Computed values

Crystal & Symmetry & Functional & Co 3d partial density of states at the Fermi level per eV per Co atom & Ni 3d partial density of states at the Fermi level per eV per Ni atom \\
\hline
CoNi & C2 & DFT (r2SCAN) & 0.84 & 0.80 \\